Simulation summary

Task: estimate the rev-vdW-DF2 result for HBr (P63/mmc).
Answer: unit cell volume 70.77 Å³ and number of atoms in the cell 4

Task: estimate the DFT-PBEsol result for GdSb (I4/mmm).
Answer: unit cell volume (Z = 2) 117.5 Å³

Task: estimate the revTPSS result for SnGe2Si5 (P3m1).
Answer: unit cell volume 174.8 Å³ and number of formula units Z 1

Task: estimate the DFT-PBEsol result for Na2FeRuS6 (R-3).
Answer: unit cell volume (hexagonal axes, 30 atoms) 509.5 Å³

Q: What does PET-OMAD-S (machine-learned potential) give for GeSi2 (Imm2)?
A: The unit cell volume (Z = 4) is 249.5 Å³ and the volume per atom is 20.79 Å³.

Task: estimate the DFT-PBEsol result for PbHfO3 (Amm2).
Answer: unit cell volume 141.8 Å³ and number of formula units Z 2

Q: What does DFT (r2SCAN) give for KAuGa2Te4 (I-4)?
A: The unit cell volume is 529.7 Å³ and the number of atoms in the cell is 16.

Q: What does DFT-PBEsol give for Fe2Co3Ni3 (R-3m)?
A: The unit cell volume (hexagonal axes) is 257.5 Å³ and the number of atoms in the cell is 24.

Task: estimate the PET-OMAD-S (machine-learned potential) result for WS3 (Pm-3m).
Answer: unit cell volume (4 atoms) 99.91 Å³ and volume per atom 24.98 Å³

Task: estimate the MACE-MPA-0 (machine-learned potential) result for InB3N2As2 (Amm2).
Answer: unit cell volume 228.3 Å³ and number of formula units Z 2

Q: What does DFT (r2SCAN) give for DyCo2B2 (I4/mmm)?
A: The unit cell volume (10 atoms) is 116.5 Å³.

Q: What does DFT-PBEsol give for InAlSe3 (C2/m)?
A: The unit cell volume (Z = 4) is 479.2 Å³ and the volume per atom is 23.96 Å³.